First-principles data

Within DFT-r2SCAN, Cu2BaP4 (space group Fddd, orthorhombic) is found to have a color coordinate L* of 71, a CIE a* of -1, a CIELAB b* of 0.00 and a chroma (C*_ab) of 1. Within HSE06 + spin-orbit coupling, mobile holes (h⁺) in Li6NaRbSi2O8 (space group C2/m, monoclinic) (remark: The holes are so heavy that they may hop rather than move in bands, which the calculation assumes) is found to have a thermopower S with 1e+18 carriers/cm³ at 900 K of 814 μV K⁻¹, a thermopower S with 1e+19 carriers/cm³ at 900 K of 616 μV K⁻¹, a thermopower S with 1e+20 carriers/cm³ at 900 K of 417 μV K⁻¹ and a thermopower S with 1e+21 carriers/cm³ at 900 K of 220 μV K⁻¹. Within DFT-r2SCAN, IrRuCr4 (space group F-43m, cubic) is found to have a mean atomic volume of 12 Å3/atom. Within r2SCAN+rVV10 with HSE06 band edges, a missing hydrogen atom in Cd(CH4N2S)2(SCN)2·2H2O (space group P-1, triclinic) (site multiplicity 2, Wyckoff letter i, coordinates 0.07, 0.38, 0.34) (remark: further charges may be stable) is found to have a ZPL energy for electron capture by the 0 charge state of 3.27 eV, a reorganization energy for electron capture by the q = 0 defect of 1.36 eV, a mean phonon energy E_ph for capture of an electron by the 0 charge state of 97 meV, a PL peak position for radiative electron capture by the 0 charge state of 1.91 eV and a photoluminescence linewidth at 300 K for recombination of a conduction-band electron with the defect in charge state 0 of 0.88 eV. SnZnLa (space group P-6m2, hexagonal) was studied in DFT-r2SCAN, where its 5d orbital population per La atom (occupied states) equals 2.3, its DOS-weighted average of E − E_F over occupied La 5d states equals -1.75 eV, its 4f orbital population per La atom (occupied states) equals 0.1, its DOS-weighted average of E − E_F over occupied La 4f states equals -1.54 eV, its 3d orbital population per Zn atom (occupied states) equals 9.9 and its DOS-weighted average of E − E_F over occupied Zn 3d states equals -7.50 eV. Within DFT-r2SCAN, Bi2Pb2Ba (space group R-3m, rhombohedral) is found to have a total magnetic moment per atom of 0.0 μ_B/atom. Within DFT-r2SCAN, Na4P4O8N4H4·2H2O (space group C2/c) is found to have a r²SCAN bandgap excluding SOC of 5.35 eV. CuRb5O2Te (space group P4/mmm, tetragonal) was studied in r2SCAN+rVV10 (remark: without LO-TO splitting), where its highest-frequency Γ mode without LO–TO splitting equals 628 cm-1. Within DFT-r2SCAN, TaNaTe2 (space group P63/mmc, hexagonal) is found to have a total magnetic moment per atom of 0.0 μ_B/atom. A zirconium antisite on the strontium site in Sr7ZrB6O18 (space group R-3, rhombohedral) (3a site at x = 0, y = 0, z = 0, growth conditions giving the lowest defect formation energy) was studied in r2SCAN with HSE06 band edges, where its ΔE_f(q = +2) with the Fermi energy at the VBM equals -6.88 eV and its ΔE_f(q = 0) with the Fermi energy at the VBM equals 3.04 eV. cubic zirconium mononitride(110) surface (a half-occupied layer of ZrN termination above ZrN) was studied in DFT-r2SCAN, where its directionally averaged tensile surface stress equals 2.2 N/m. Within DFT-r2SCAN, WIn2BiO8 (space group Cmmm, orthorhombic) is found to have a total DOS at the Fermi energy calculated with SOC of 0.12 per eV per atom.